Computed values

Within GGA-PBEsol, Ba3Bi2In2S10Sr (space group No. 8) is found to have a volume of the unit cell of 933.9 Å³ and a number of atoms in the cell of 36.
CaPbI4 (space group C2/m) was studied in r2SCAN+rVV10, where its volume of the unit cell (12 atoms) equals 496.9 Å³ and its volume per atom equals 41.41 Å³.
LiN3Zn4 (space group No. 156) was studied in r²SCAN, where its volume of the unit cell equals 91.76 Å³, its number of atoms in the cell equals 8 and its volume per atom equals 11.47 Å³.
Bi5Ga5InP (space group No. 25) was studied in LDA, where its volume of the unit cell equals 353.4 Å³, its number of formula units Z equals 1 and its volume per atom equals 29.45 Å³.
LaPt5 (space group No. 191) was studied in GGA-PBE, where its volume of the unit cell (Z = 1) equals 114.2 Å³.
C2H4O2Se2 (space group P21) was studied in r2SCAN+D4, where its volume of the unit cell equals 315.6 Å³ and its number of atoms in the cell equals 20.
Within PBE0, ZrGeO4 (space group I41/a) is found to have a volume of the unit cell of 249.4 Å³ and a number of formula units Z of 4.
CO2 (space group No. 167) was studied in LDA, where its volume of the unit cell (hexagonal axes) equals 889.4 Å³, its number of formula units Z equals 24 and its volume per atom equals 12.35 Å³.
Mg3TaRh4 (space group R-3m) was studied in GGA-PBEsol, where its volume of the unit cell (hexagonal axes) equals 356.1 Å³ and its number of formula units Z equals 3.
As4Ga2MgSi (space group No. 121) was studied in r²SCAN, where its volume of the unit cell (Z = 2) equals 369.8 Å³.
AgAsSe (space group No. 166) was studied in r2SCAN+rVV10, where its volume of the unit cell (hexagonal axes, 18 atoms) equals 437.0 Å³.
CoFeGe2Mg2 (space group No. 72) was studied in r²SCAN, where its volume of the unit cell (Z = 4) equals 383.3 Å³.
Within r²SCAN, CuPb2Tl2 (space group No. 100) is found to have a volume of the unit cell of 267.5 Å³, a number of atoms in the cell of 10 and a volume per atom of 26.75 Å³.
Mg4Se3Te (space group No. 8) was studied in GGA-PBEsol, where its volume of the unit cell equals 445.2 Å³ and its number of formula units Z equals 2.
chalcopyrite CuGaSe2 was studied in PBEsol, at 300 K with vibrations, on the crystal relaxed again in that, where its volume of the unit cell (Z = 4) equals 346.7 Å³.
Within r2SCAN+U, CrF7Pb2 (space group No. 14) is found to have a volume of the unit cell of 583.2 Å³ and a number of formula units Z of 4.
Within GGA-PBEsol, Mg3Pt4Sb4Y (space group No. 215) is found to have a volume of the unit cell of 256.4 Å³ and a number of formula units Z of 1.
Nb2FeB2H (space group P4/mbm) was studied in r²SCAN, where its volume of the unit cell equals 116.8 Å³ and its number of atoms in the cell equals 12.
LiMg (space group No. 187) was studied in r²SCAN, where its volume of the unit cell (2 atoms) equals 42.69 Å³ and its volume per atom equals 21.35 Å³.
Cl2Cs2F4Tc (space group No. 12) was studied in r2SCAN+rVV10, where its volume of the unit cell (Z = 2) equals 404.3 Å³.
Within HSE06, C2Ge5PbSi6 (space group No. 160) is found to have a volume of the unit cell (hexagonal axes, 42 atoms) of 808.1 Å³ and a volume per atom of 19.24 Å³.
AgI4Li3 (space group No. 121) was studied in GGA-PBEsol, where its volume of the unit cell equals 513.7 Å³ and its number of atoms in the cell equals 16.
Hf5Ge3 (space group P63/mcm) was studied in GGA-PBEsol, where its volume of the unit cell equals 298.7 Å³ and its number of atoms in the cell equals 16.
Within vdW-DF-C09, Ca4ZnCdN4 (space group Cmmm) is found to have a volume of the unit cell (20 atoms) of 324.0 Å³ and a volume per atom of 16.20 Å³.
Co2FeNi (space group No. 123) was studied in EAM (force field), where its volume of the unit cell (Z = 1) equals 44.81 Å³.
Nb4O13Tl4 (space group No. 160) was studied in r2SCAN+rVV10, where its volume of the unit cell (hexagonal axes, 63 atoms) equals 894.0 Å³.
Within r2SCAN+rVV10, HfO3Tl2 (space group No. 11) is found to have a volume of the unit cell (Z = 2) of 211.3 Å³.
Cd5MgTe6 (space group No. 8) was studied in MACE-MPA-0 (machine-learned potential), where its volume of the unit cell (Z = 2) equals 875.1 Å³ and its volume per atom equals 36.46 Å³.
GeSb2Se4 (space group R3m) was studied in vdW-DF-cx, where its volume of the unit cell (hexagonal axes, Z = 3) equals 529.8 Å³ and its volume per atom equals 25.23 Å³.
double perovskite Ba2O6OsZn was studied in r²SCAN, where its volume of the unit cell equals 530.0 Å³ and its number of atoms in the cell equals 40.
Within PET-OMat-S (machine-learned potential), TiCoNi2Ge2 (space group P4mm) is found to have a volume of the unit cell of 80.34 Å³ and a number of formula units Z of 1.
AgNiO2 (space group No. 10) was studied in optPBE-vdW, where its volume of the unit cell equals 96.18 Å³ and its number of formula units Z equals 2.